DFT-PBEsol run on ErCoZn (space group Imma) finished: unit-cell volume (12 atoms) = 188.7 Å³
DFT (r2SCAN) run on LaCo2Cu (space group R3m) finished: volume of the conventional unit cell (hexagonal axes, Z = 3) = 216.7 Å³
DFT (r2SCAN) run on CaMn2Si2 (space group I4/mmm) finished: unit-cell volume (Z = 2) = 175.8 Å³
MACE-MPA-0 (machine-learned potential) run on GeSi2 (space group P-3m1) finished: cell volume = 127.5 Å³, number of formula units Z = 2
BEEF-vdW run on Ir2Pt (space group Immm) finished: cell volume = 90.22 Å³, number of formula units Z = 2
DFT (r2SCAN) run on Tl4TiO4 (space group P2_1/m) finished: unit-cell volume = 393.8 Å³, number of atoms in the cell = 18
PET-OMat-S (machine-learned potential) run on Ir2Ni3Pt9Ag2 (space group I4/mmm) finished: unit cell volume = 475.7 Å³, number of formula units Z = 2
r2SCAN+SOC run on TiMo3CN3 (space group P3m1) finished: volume of the unit cell (8 atoms) = 79.97 Å³
DFT (r2SCAN) run on NaGa4 (space group I4/mmm) finished: unit-cell volume = 196.0 Å³, number of atoms in the cell = 10, volume per atom = 19.60 Å³
DFT (r2SCAN) run on In4PAs3 (space group Cm) finished: volume of the unit cell = 442.4 Å³, number of formula units Z = 2
DFT-PBEsol run on TaSbO5 (space group Pmc2_1) finished: volume of the conventional unit cell (Z = 2) = 191.6 Å³
r2SCAN+rVV10 run on Cu2CdSnTeSe3 (space group Cm) finished: volume of the unit cell = 408.0 Å³, number of atoms in the cell = 16, volume per atom = 25.50 Å³